Simulation summary

DFT-PBEsol run on CaAgPtGe2 (space group I-4m2) finished: cell volume V (Z = 2) = 191.7 Å³
PET-OMat-S+D3(BJ) (machine-learned potential) run on cubic potassium hexachloropalladate(IV) (space group Fm-3m, #225) finished: volume of the conventional unit cell (36 atoms) = 906.6 Å³, volume per atom = 25.18 Å³
r2SCAN+SOC run on monoclinic InSnI3 (space group C2/m, #12) finished: unit-cell volume = 837.7 Å³, number of formula units Z = 4, volume per atom = 41.88 Å³
SG4 run on Lu2Sn (space group P63/mmc) finished: volume of the unit cell (Z = 2) = 149.4 Å³